Crystal; Space group; System; Theory; Adsorption energy of whole N2 in r2SCAN [eV]
K2MnP2; Ibam; (010) facet; r2SCAN; -0.11
Ca2Cd2Bi3; C2/m; (100) surface; r2SCAN; -0.27